Ti3ON (No. 161)
functional: DFT (r2SCAN)
total magnetization per formula unit: 0.00 μB